First-principles data

DFT-r2SCAN predicts that CaLaIrCu [Amm2] has a calculated bandgap energy of 0.00 eV.
LDA+SOC gives monoclinic La3Sn4Ge2 [#12] a density of electronic states g(E) within roughly 0.2 eV on either side of the Fermi level of 0.561 states/eV per atom.
r2SCAN+rVV10 predicts that orthorhombic LaInO3 [#62] (partner: Ag(001), face: (1 0 0)) has a r2SCAN+rVV10 work of adhesion W_ad with Ag(001) of 1.06 J/m².
r2SCAN+rVV10 gives monoclinic Cu2CdGeTe2Se2 [#5] a ratio of bulk modulus to shear modulus of 2.58, a P-wave velocity V_P of 3.92 km s⁻¹, a transverse sound velocity of 1.98 km s⁻¹, an average elastic wave velocity v_m of 2.22 km s⁻¹, a T_D of 225 K and a minimum lattice thermal conductivity κ_min of 0.51 W/mK.